{"formula": "Ba₄Ag₃Au", "sg": "Pmm2", "xc": "DFT (r2SCAN)", "imaginary part of the interband dielectric function at 3 eV": 4.5, "imaginary part of the interband dielectric function at 5 eV": 3.5}